First-principles data

crystal; space group; functional; result
orthorhombic Ga2Sc3Y; Immm; r2SCAN; "Y 4d PDOS at EF (states/eV/Y atom) 0.51; Sc 3d PDOS at EF (states/eV/Sc atom) 0.69; Ga 4s PDOS at EF (states/eV/Ga atom) 0.009; Ga 4p PDOS at EF (states/eV/Ga atom) 0.16"
orthorhombic B12C2Sc; Imma; r2SCAN; "Sc 3d PDOS at EF (states/eV/Sc atom) 0.60; B 2p PDOS at EF (states/eV/B atom) 0.026; C 2p PDOS at EF (states/eV/C atom) 0.014"
orthorhombic PTaV2; Cmcm; r2SCAN; "Ta 5d PDOS at EF (states/eV/Ta atom) 0.38; V 3d PDOS at EF (states/eV/V atom) 0.71; P 3p PDOS at EF (states/eV/P atom) 0.028"
cubic LaPd4Si12; Im-3; r2SCAN; "La 5d PDOS at EF (states/eV/La atom) 0.33; La 4f PDOS at EF (states/eV/La atom) 0.19; Pd 4d PDOS at EF (states/eV/Pd atom) 0.096; Si 3p PDOS at EF (states/eV/Si atom) 0.56"